First-principles data

According to r2SCAN+rVV10 with HSE06 band edges, monolayer HfSe2 on WSi2(110) (remark: this method failed a lab check: a barrier's change between two contacts, against spectra) has a barrier height Φ_Bn of 0.235 eV and a barrier height Φ_Bp of 0.901 eV. According to r2SCAN+rVV10 with HSE06 band edges, Pm-3m LaPd3(110) on Ia-3d Y3Al5O12(110) (remark: this method failed a lab check: a barrier's change between two metals on one substrate) has a barrier height Φ_Bn of 2.09 eV and a barrier height Φ_Bp of 4.15 eV.